Computed values

According to r²SCAN, the TiNiIrPt (111) surface [Pmmm] (TiNiIrPt-terminated, with TiNiIrPt beneath) has a specific surface energy of 2.38 J m⁻². At the r²SCAN level, the InAsO₃ (213̄1) surface [R3m] shows a specific surface energy of 0.87 J m⁻². At the r²SCAN level, the Co₂FeGa (100) surface [Fm3̄m] (terminated by a half-occupied layer of FeGa, with 2 Co beneath) shows a specific surface energy of 2.77 J m⁻². At the r²SCAN level, the alpha-aluminum trifluoride (101̄4) surface shows a specific surface energy of 1.17 J m⁻². According to r²SCAN, the VCr₂Mn (100) surface [I4/mmm] (6.0 Å film) (remark: doubtful: it includes the strain energy of another functional's geometry) has a specific surface energy of 2.34 J m⁻². At the r²SCAN level, the alpha-Zr₅Si₄ (113) surface shows a specific surface energy of 2.04 J m⁻². According to GGA-PBEsol, the (114) surface of La3Sn4 [Cmcm] has a specific surface energy of 0.85 J m⁻². At the r²SCAN level, the (110) surface of Ag2PdP2O7 [C2/c] (ending in O (out of 3 O) over O, AgP, O, 2 O (out of 3 O) and P) shows a specific surface energy of 0.44 J m⁻². At the r²SCAN level, the TaFeRu₂ (111) surface [Fm3̄m] shows a specific surface energy of 3.12 J m⁻². According to r²SCAN, the Ti₄MoIr₃ (001) surface [I4/mmm] has a specific surface energy of 2.52 J m⁻². At the r²SCAN level, the (101) surface of Gd2W2O9 [P21/c] shows a specific surface energy of 0.90 J m⁻². At the r²SCAN level, the ZrCuSiP (102) surface [P4/nmm] shows a specific surface energy of 1.53 J m⁻². According to r²SCAN, the pyrochlore cadmium pyroantimonate (111) surface (remark: may be polar) has a specific surface energy of 1.60 J m⁻². At the r²SCAN level, the (001) surface of Zr2O3 [P-4m2] shows a specific surface energy of 1.46 J m⁻². According to r2SCAN+U, the (211) surface of Pt2In2O7 [Fd-3m] (remark: may be polar) has a specific surface energy of 2.16 J m⁻². According to r2SCAN+rVV10, the (110) surface of WMo2Cr [P4/mmm] (8.7 Å film) has a specific surface energy of 3.51 J m⁻².